Calculated properties

Crystal	Symmetry	Case	Functional	Result
PuHO	P4/nmm, No. 129	-	r2SCAN	electron mass (in the ab plane) 3.2 m_e; electron mass (along c) 1.8 m_e
Pr2(HPO3)3·H2O	P2_1/c, No. 14	O_i defect	r2SCAN with HSE06 band edges	unpaired electrons (charge +1) 1; unpaired electrons (charge 0) 0.00; unpaired electrons (charge -1) 1; unpaired electrons (charge -2) 0.00
Sn3Sr14P12	R3, No. 146	-	r2SCAN+rVV10	mean Bader basin volume (Sr) 19.9 Å³; mean Bader basin volume (Sn) 24.9 Å³; mean Bader basin volume (P) 36.9 Å³
Nb2Ba4O9	P6_3/m, No. 176	La_Ba defect, Wyck. 2b, frac. coords. 0 0 0	r2SCAN with HSE06 band edges	transition level above valence band (+1/0) 4.27 eV
Al2YbC2	P-3m1, No. 164	-	r2SCAN	states at Fermi level with spin-orbit coupling 0.91 per eV per atom
Zn3Ni2Y	P6/mmm, No. 191	-	PBEsol+DMFT	largest lasting moment of a d shell in the paramagnet 0.047 μB; largest instantaneous moment of a d shell 0.945 μB; mass enhancement of the quasiparticles 1.144
TaAg3Se2S2	Cmm2, No. 35	conduction electrons	HSE06 + spin-orbit coupling	Seebeck coefficient at 900 K (doping 1e+18 per cm³) -735 μV/K; Seebeck coefficient at 900 K (doping 1e+19 per cm³) -537 μV/K; Seebeck coefficient at 900 K (doping 1e+20 per cm³) -339 μV/K; Seebeck coefficient at 900 K (doping 1e+21 per cm³) -141 μV/K
Sr2EuNbO6	P21/c	-	r2SCAN	other spins edge below the valence band top 0.82 eV; other spins edge above the conduction band bottom 2.57 eV